AgVTi2 (space group P4/mmm, no. 123)
functional: r2SCAN
Ti 3d PDOS per atom integrated over occupied states: 2.9
centroid of the occupied Ti 3d PDOS (E_F = 0): -1.35 eV
V 3d PDOS per atom integrated over occupied states: 4.0
centroid of the occupied V 3d PDOS (E_F = 0): -1.33 eV
Ag 4d PDOS per atom integrated over occupied states: 9.7
centroid of the occupied Ag 4d PDOS (E_F = 0): -5.42 eV

InxGa1−xP (x = 0.875)/InxAl1−xP (x = 0.9375) interface, pseudomorphic on InP(110)
functional: HSE06+SOC
E_c(In0.9375Al0.0625P) - E_c(In0.875Ga0.125P): 0.098 eV
E_v(In0.875Ga0.125P) - E_v(In0.9375Al0.0625P): 0.056 eV
calculated bandgap of In0.875Ga0.125P: 1.314 eV
calculated bandgap of In0.9375Al0.0625P: 1.468 eV

LaRuGa3 (space group Pm-3m)
functional: r2SCAN
plasma frequency ω_p: 2.64 eV
√⟨v_F²⟩: 4.77 ×10⁵ m/s
ρλ: 34.0 ×10⁻¹⁶ Ω m²

CrMo4W3 (space group P4/mmm, no. 123)
functional: r2SCAN
V_zz at the Cr nucleus: -1.37 ×10²¹ V/m²
quadrupole asymmetry parameter for chromium: 0.00
modulus of the chromium nuclear quadrupole coupling e²Qq/h: 4.96 MHz
maximum chromium nuclear quadrupole resonance (NQR) frequency: 2.48 MHz

57R-SiC (space group R3m)
functional: r2SCAN
effective LO phonon energy ħω_LO: 121 meV

largely disordered LuPt on amorphous HfO2 with 7 O/nm² between them
functional: r²SCAN with HSE06 band edges
remark: a learned potential made the glass; doubtful
Schottky barrier Φ_p: 4.053 eV

ordered In0.5Al0.5Se (space group C2/c, no. 15)
functional: r²SCAN+rVV10
energy offset between the first and second valence bands: 1.57 eV

RuTa2N3 (space group P-62m, no. 189)
functional: HSE06
remark: doubtful: it includes the strain energy of another functional's geometry
heat of formation: -0.80 eV/atom

Sn2IrRuSr (space group P4/nmm, no. 129)
functional: r2SCAN
mean Bader basin volume V_Bader of Sr: 18.8 Å^3
mean Bader basin volume V_Bader of Ru: 22.6 Å^3
mean Bader basin volume V_Bader of Ir: 28.3 Å^3
mean Bader basin volume V_Bader of Sn: 21.2 Å^3

C30H24N4 (space group P-1, no. 2)
functional: r²SCAN+rVV10
energy offset between the first and second valence bands: 0.76 eV

Sr2Pd4In3 (space group Cmce)
functional: r2SCAN
density of electronic states at ε_F: 0.43 per eV per atom

Zn2Ru2LaC (space group P4/mmm, no. 123)
functional: PET-OMat-S (machine-learned potential)
remark: without LO-TO splitting
ω_max(Γ): 427 1/cm

Bi2ZnLa (space group I4/mmm, no. 139)
functional: r²SCAN+rVV10
interband ε_2 averaged over 800–2500 nm: 28

In4RhCa (space group Pmma, no. 51)
functional: r2SCAN
electron-phonon coupling strength: 0.21
relative contribution of the three lowest phonon branches to λ: 19 %
superconducting transition temperature: 0.00 K
anisotropic T_c: 0.00 K
phonon-enhanced Sommerfeld coefficient: 3.3 mJ/(K² mol of formula units)
total DOS at the Fermi level (both spins): 0.20 per eV per atom

CoFe2Hf3 (space group P4/mmm, no. 123)
functional: r2SCAN
partial DOS of Hf 5d states at E_F per eV and Hf atom: 0.38
partial DOS of Fe 3d states at E_F per eV and Fe atom: 0.34
partial DOS of Co 3d states at E_F per eV and Co atom: 0.29

VYN2 (space group P6_3/mmc, no. 194)
functional: r2SCAN
heat of formation: -1.38 eV/atom

AlCuCa (space group P4/nmm, no. 129), same cell size and shape as CaPtAl
functional: r2SCAN
ρλ along the c-axis: 31.45 10⁻¹⁶ Ω m²

Pt5Pd2Fe (space group I4/mmm, no. 139)
functional: r2SCAN
N(E_F) including spin-orbit coupling: 0.83 per eV per atom

Sc2ZnGeO6 (space group P4/mmm, no. 123)
functional: LAK
calculated energy band gap: 0.00 eV

Ru3Sc5 (space group P6_3/mcm, no. 193), 99Ru Mössbauer spectrum
functional: r2SCAN
ruthenium isomer shift referenced to metallic ruthenium: 0.15 mm/s
e²qQ for Ru: -0.85 mm/s
V_zz at the Ru nucleus: -11.0 ×10²¹ V/m²
quadrupole asymmetry parameter for ruthenium: 0.06

orthorhombic TiGe2(111) on tetragonal TiH2(101)
functional: r²SCAN+rVV10
work of separation: 1.58 J/m2
smallest cross-interface atomic separation: 2.16 Å
ΔΦ (TiGe2 relative to TiH2): 0.349 eV

MoNbSi4 (space group C2/m, no. 12)
functional: r2SCAN
heat of formation: -0.44 eV/atom

P42/mnm SnO2(101) on C2/m Ga2O3(100)
functional: r²SCAN+rVV10
work of separation: 1.26 J/m2
smallest cross-interface atomic separation: 1.89 Å
interface dipole (ID): 0.826 eV

Ba4In2Te2Se5 (space group P4/mbm), In vacancy, in the growth that favours it most
functional: r²SCAN+rVV10 with HSE06 band edges
defect formation energy ΔH_D,q (q = -3, E_F = E_V): 5.47 eV